Crystal & Symmetry & Case & Functional & Remark & Result \\
\hline
C2H18MgN2O12S2 & P-1 & - & r2SCAN+rVV10 & - & distance to the next valence band 0.02 eV \\
Zr₃Co₃Zn & No. 63 & - & r²SCAN & - & unscreened plasma energy of free electrons 3.26 eV; least unscreened plasma energy over polarisations 2.28 eV; lowest plasmon 15.59 eV; plasmonic quality −ε1/ε2 at 633 nm 0.02; sunlight absorbed by an opaque piece 39 %; daylight through a 10 nm film 16 % \\
V₄Ni & No. 12 & - & PET-OMat-S (machine-learned potential) & without LO-TO splitting & highest zone-center phonon 285 cm⁻¹ \\
SrFeN & No. 129 & - & PBEsol & - & lowest optical phonon at the zone centre (negative if imaginary) 70.00 cm⁻¹ \\
Na₂Mg₂NiH₆ & No. 62 & Va_H defect, site 8d at 0.22 0.48 0.87, in equilibrium with the phases into which the crystal would decompose & r2SCAN with HSE06 band edges & - & formation energy with Fermi level in mid gap 0.78 eV \\
ordered Sn₀.₅Ge₀.₅ & No. 156 & -0.75% biaxial strain in the (11-20) plane & r²SCAN & without LO-TO splitting & highest zone-center phonon 257 cm⁻¹ \\
BaPtIn₂Sn & No. 107 & - & r²SCAN & - & shear modulus 25.4 GPa; Young's modulus 67.0 GPa; Poisson ratio 0.32; density 8.35 g/cm³; hydrostatic bulk modulus 61.5 GPa; universal anisotropy index 0.22 \\
LiPuN₂ & No. 141 & - & r²SCAN & - & interband ε2 (0.5 eV) 26; interband ε2 (0.75 eV) 9.2; interband ε2 (1 eV) 11; interband ε2 (1.25 eV) 6.9; interband ε2 (1.5 eV) 5.9; interband ε2 (2 eV) 4.6 \\
Li3Cr2(CO3)2(PO4)2 & P1 & - & r2SCAN+U & - & effective density of valence states at 300 K 4.8e+20 per cm³; distance to the next valence band of its spin 0.13 eV; distance to the valence top of the other spin 0.98 eV \\
BaAs2Sb & C2/m & - & PBEsol & - & volume 29.3 Å³ per atom \\
ZnSe(110) [F-43m] on a ZnS(110) [F-43m] substrate & - & - & r2SCAN+rVV10 with dielectric-dependent hybrid r2SCAN band edges & - & valence offset (film less substrate) 0.75 eV \\
C₁₂H₈O₁₄Sr₂ & No. 2 & - & r2SCAN+rVV10 shifted to the HSE06 gap & - & refractive index at 589 nm (at 14° from a) 1.59; refractive index at 589 nm (at 29° from b) 1.77; refractive index at 589 nm (at 47° from c) 1.82 \\